Within GFN1-xTB (tight binding), In<sub>4</sub>N<sub>3</sub>P [Pmm2, orthorhombic] is found to have a unit cell volume of 155.8 Å³ and a number of atoms in the cell of 8.
Li<sub>2</sub>ZrSO<sub>6</sub> [R3, rhombohedral] was studied in PET-OMat-S+D3(BJ) (machine-learned potential), where its unit cell volume (hexagonal axes) equals 276.0 Å³, its number of atoms in the cell equals 30 and its volume per atom equals 9.201 Å³.